r²SCAN run on perovskite GdInO₃, (001)-oriented surface finished: surface energy = 1.4 J m⁻²
r²SCAN run on cubic NbCo₂Cu intermetallic (space group Fm-3m), nickel substitutional on copper, 1-in-8 replacement finished: ΔE_sub = 0.2 eV
r²SCAN run on FeIr4Zn (space group P4/mmm), (101) surface, 10.5 Å film (remark: not the ground state) finished: mean density of states in a window of roughly ±0.2 eV centred on E_F = 0.894 states/eV per atom, spin polarization P close to the Fermi level = -3.45 %, highest spin magnetic moment among all atomic sites = 3.310 μB
r²SCAN+rVV10 and r²SCAN run on hexagonal Ag₂Bi₂Al₂S₃Cl₈ (space group P-62c) (remark: signs depend on the cell's orientation) finished: piezoelectric constant e11 = 0.08 C/m2
r²SCAN+rVV10 run on monolayer ZrSe2 on Re(0001) finished: W_ad (unrelaxed) = 1.493 J m⁻², monolayer–substrate separation = 2.405 Å, contact work function = 4.973 eV
r²SCAN run on orthorhombic Ba₂HoCu₃O₇ finished: zz component of the Ba electric-field-gradient tensor in its principal axis system = 10.7 ×10²¹ V/m², quadrupole asymmetry parameter for barium = 0.94, absolute value of the nuclear quadrupole coupling constant of barium = 61.0 MHz, highest pure quadrupole resonance frequency of barium = 34.7 MHz
GGA-PBEsol run on rhombohedral CuSiPS (space group R3m) finished: formation energy from the elements = -0.4 eV atom⁻¹
r²SCAN+rVV10 run on monoclinic C₂₄H₁₆N₂ (space group Cm) finished: E_hull = 182 meV per atom, cohesion energy = 5.49 eV atom⁻¹, mass per unit volume = 1.42 g/cm³
r²SCAN run on enargite-type Cu₃PSe₄, pair of P_Se and Se_P antisite defects, charge: 0 finished: E_f (close antisite pair) = 1.89 eV
r²SCAN run on Pd2Pt3Zn4 (space group P-3m1) finished: V/N = 14 Å³/atom
PBEsol+DMFT run on Co2PtFe4 (space group I4mm) finished: largest screened d-shell local moment in the paramagnetic phase = 2.424 μB, largest instantaneous d-shell magnetic moment = 2.705 μB
r²SCAN shifted to the HSE06 gap run on triclinic SrCaYBiO₆ (space group P-1) finished: long-wavelength refractive index = 1.98, high-frequency dielectric constant = 3.92, refractive index at 589 nm = 2.03, birefringence Δn at long wavelengths = 0.023, birefringence at 589 nm = 0.024, Abbe no. = 25